Simulation summary

Calculations on Fr$_2$LiTlBr$_6$ (space group Fm-3m, cubic) with r2SCAN+rVV10 yield a highest NQR line (Br) of 118 MHz.